r²SCAN+rVV10 run on Y4Sb3As (Pm-3m) finished: magnetization M = 0.00 μB per atom
r²SCAN run on Rb3AcU2O9 (P-3m1) finished: occupation n_6d per U atom = 1.8, occupied U 6d band center relative to the valence band maximum = -2.97 eV, occupation n_5f per U atom = 2.5, occupied U 5f band center relative to the valence band maximum = -1.85 eV, occupation n_2p per O atom = 4.7, occupied O 2p band center relative to the valence band maximum = -1.84 eV